compound & symmetry & functional & remark & result \\
\hline
Mn$_{3}$WV$_{8}$ & P$\bar{4}$m2 & DFT (PBEsol) & another spin order may be lower & net moment 4.95 μB/formula unit \\
LaRh4Al6 & P-6m2 & r2SCAN meta-GGA & - & net magnetic moment 0.00 μB per formula unit \\
BeSiAsP & Cc & r2SCAN meta-GGA & - & net moment 0.00 μB/formula unit \\
AcTa2O6 & P4/mmm & r2SCAN meta-GGA & - & total magnetic moment 0.00 μB/formula unit \\